Ag$_{3}$CuBa$_{4}$ in Pmm2 was studied in r2SCAN meta-GGA, where its E_above_hull equals 29 meV atom⁻¹, its cohesive energy (E$_{coh}$) equals 2.76 eV atom⁻¹, its total density of states (TDOS) at E$_{F}$ equals 0.75 per eV per atom, its Sommerfeld parameter γ from the bare DOS at E$_{F}$ equals 14.16 mJ/(mol K²) and its density equals 5.47 g/cm^3.

Within r2SCAN meta-GGA, Ag$_{5}$Pd$_{6}$Ca in Immm is found to have an E_above_hull of 42 meV atom⁻¹, a cohesive energy (E$_{coh}$) of 3.62 eV atom⁻¹, a total density of states (TDOS) at E$_{F}$ of 0.36 per eV per atom, a Sommerfeld parameter γ from the bare DOS at E$_{F}$ of 10.2 mJ/(mol K²) and a density of 10.16 g/cm^3.

Sc4Ti2Si3N3 in C2/c was studied in r2SCAN meta-GGA, where its E_above_hull equals 132 meV atom⁻¹, its cohesive energy (E$_{coh}$) equals 5.86 eV atom⁻¹, its total density of states (TDOS) at E$_{F}$ equals 0.31 per eV per atom, its Sommerfeld parameter γ from the bare DOS at E$_{F}$ equals 8.6 mJ/(mol K²) and its density equals 3.94 g/cm^3.

Within r2SCAN meta-GGA, CuMgP in P$\bar{6}$2m is found to have an E_above_hull of 9 meV atom⁻¹, a cohesive energy (E$_{coh}$) of 3.50 eV atom⁻¹, a total density of states (TDOS) at E$_{F}$ of 0.006 per eV per atom, a Sommerfeld parameter γ from the bare DOS at E$_{F}$ of 0.045 mJ/(mol K²) and a density of 4.51 g/cm^3.

TiCoPdSn in F-43m was studied in r2SCAN meta-GGA, where its E_above_hull equals 97 meV atom⁻¹, its cohesive energy (E$_{coh}$) equals 4.60 eV atom⁻¹, its total density of states (TDOS) at E$_{F}$ equals 0.49 per eV per atom, its Sommerfeld parameter γ from the bare DOS at E$_{F}$ equals 4.64 mJ/(mol K²), its density equals 8.88 g/cm^3 and its formation energy with SOC equals -0.403 eV atom⁻¹.

Zn$_{3}$Pt$_{12}$W in P4/mmm was studied in r2SCAN meta-GGA, where its E_above_hull equals 3 meV atom⁻¹, its cohesive energy (E$_{coh}$) equals 5.40 eV atom⁻¹, its total density of states (TDOS) at E$_{F}$ equals 0.79 per eV per atom, its Sommerfeld parameter γ from the bare DOS at E$_{F}$ equals 29.8 mJ/(mol K²), its density equals 18.94 g/cm^3 and its formation energy with SOC equals -0.340 eV atom⁻¹.

Al$_{4}$GaIrY in P4/mmm was studied in r2SCAN meta-GGA, where its E_above_hull equals 35 meV atom⁻¹, its cohesive energy (E$_{coh}$) equals 4.77 eV atom⁻¹, its total density of states (TDOS) at E$_{F}$ equals 0.22 per eV per atom, its Sommerfeld parameter γ from the bare DOS at E$_{F}$ equals 3.57 mJ/(mol K²), its density equals 6.05 g/cm^3 and its formation energy with SOC equals -0.705 eV atom⁻¹.

Au$_{9}$Ag$_{2}$Ge in P4/mmm was studied in r2SCAN meta-GGA, where its E_above_hull equals 60 meV atom⁻¹, its cohesive energy (E$_{coh}$) equals 3.35 eV atom⁻¹, its total density of states (TDOS) at E$_{F}$ equals 0.34 per eV per atom, its Sommerfeld parameter γ from the bare DOS at E$_{F}$ equals 9.7 mJ/(mol K²), its density equals 16.24 g/cm^3 and its formation energy with SOC equals 0.023 eV atom⁻¹.